Simulation summary

Calculations on SnBi2Te4 in R-3m with GFN1-xTB (tight binding) yield a lowest ω_opt(Γ) (< 0 if imaginary) of 29.74 cm⁻¹.
Calculations on Ba2MgGe2O7 in P-42_1m with r²SCAN yield a pressure coefficient dω/dp of the highest optical phonon of 9.2 cm-1/GPa, a Grüneisen parameter of the highest-frequency mode of 0.89, a min. Grüneisen γ (modes ≥ 50 cm-1) of 0.23 and a K0 of 81 GPa.
Calculations on Fd-3m Ge(110) on Pnma Sr3SiO(001), fit 2 with r2SCAN+rVV10 yield an ideal work of separation (W_sep) of 1.72 J/m2, a minimum interfacial distance of 2.28 Å and an interfacial dipole of 2.48 eV.
Calculations on Mg2CdS3 in Fdd2 with r²SCAN yield an rms displacement of Mg along the a axis at 298 K of 0.117 Å, an rms displacement of Mg along the b axis at 298 K of 0.113 Å, a 298 K rms displacement ⟨u_c²⟩^(1/2) of magnesium atoms of 0.114 Å, an rms displacement of Cd along the a axis at 298 K of 0.126 Å, an rms displacement of Cd along the b axis at 298 K of 0.123 Å and a 298 K rms displacement ⟨u_c²⟩^(1/2) of cadmium atoms of 0.125 Å.
Calculations on a (101)-oriented MgSc4Zr surface in P4/mmm (12.4 Å film) with WC yield a work function φ of 2.65 eV.
With PBEsol, we obtain for Mn3Sn in Fm-3m (-1.5% uniaxial strain along [001]) (remark: not the ground state) a crystallographic density Dx of 8.595 g/cm^3, an avg. NN distance rNN of 2.611 Å, a shortest Mn–neighbor distance in the first coordination shell of 2.611 Å, a longest Mn bond length in the first coordination shell of 2.611 Å and an average lateral strain of 0.804 %.
With r²SCAN, we obtain for LaRhPb in P-62m an imaginary dielectric function ε2 (interband only) at 0.5 eV of 44, an imaginary dielectric function ε2 (interband only) at 0.75 eV of 21, an imaginary dielectric function ε2 (interband only) at 1 eV of 20, an imaginary dielectric function ε2 (interband only) at 1.25 eV of 24, an imaginary dielectric function ε2 (interband only) at 1.5 eV of 25 and an imaginary dielectric function ε2 (interband only) at 2 eV of 20.
With r²SCAN, we obtain for K3Li2AuF9 in C2/m a dNN(Li–F) of 1.82 Å, a dNN(Au–F) of 1.92 Å and a dNN(K–F) of 2.69 Å.